{"formula": "CsCl-type YCu", "xc": "HSEsol", "unit cell volume (Z = 1) [Å³]": 41.04}
{"formula": "Rb2BaNb2O7", "sg": "Fmm2", "xc": "r²SCAN", "unit cell volume (Z = 4) [Å³]": 746.4}
{"formula": "KBa2Nb3O9", "sg": "P-3m1", "xc": "GGA-PBEsol", "cell volume (Z = 1) [Å³]": 198.4}
{"formula": "V2MnAl", "sg": "P42/mmc", "xc": "r²SCAN", "conventional cell volume (Z = 2) [Å³]": 101.0}
{"formula": "YSnSbO6", "sg": "P321", "xc": "HSE06", "conventional cell volume (Z = 3) [Å³]": 342.4}
{"formula": "SmRhSe3", "sg": "Pnma", "xc": "r²SCAN", "unit-cell volume (Z = 4) [Å³]": 425.8, "volume per atom [Å³]": 21.29}
{"formula": "Ba3SrTa2O9", "sg": "P-3m1", "xc": "r²SCAN", "unit cell volume [Å³]": 233.1, "number of atoms in the cell": 15, "volume per atom [Å³]": 15.54}
{"formula": "BaSnS3", "sg": "C2/m", "xc": "PET-OMAD-S (machine-learned potential)", "unit-cell volume (Z = 4) [Å³]": 505.1, "volume per atom [Å³]": 25.25}
{"formula": "wurtzite BN", "xc": "BLYP", "unit cell volume [Å³]": 24.67, "number of formula units Z": 2}
{"formula": "ZnMoO4", "sg": "P-1", "xc": "r²SCAN", "volume of the unit cell [Å³]": 517.3, "number of formula units Z": 6}
{"formula": "HfNb7N8", "sg": "Cmmm", "xc": "GGA-PBEsol", "cell volume V (32 atoms) [Å³]": 339.4}
{"formula": "ZrAuZnSn", "sg": "Pmmm", "xc": "MS1", "unit cell volume (Z = 1) [Å³]": 74.35, "volume per atom [Å³]": 18.59}
{"formula": "MgScInS4", "sg": "Imma", "xc": "r²SCAN", "unit cell volume [Å³]": 611.7, "number of atoms in the cell": 28, "volume per atom [Å³]": 21.85}
{"formula": "PdSi", "sg": "P213", "xc": "PET-OMat-S (machine-learned potential)", "volume of the conventional unit cell [Å³]": 116.1, "number of atoms in the cell": 8, "volume per atom [Å³]": 14.51}
{"formula": "BaSrTiZrO6", "sg": "F-43m", "xc": "GGA-PBEsol", "unit-cell volume [Å³]": 529.4, "number of formula units Z": 4}
{"formula": "Cd2OS", "sg": "P3m1", "xc": "PET-OMat-S+D3(BJ) (machine-learned potential)", "unit-cell volume (Z = 1) [Å³]": 82.63}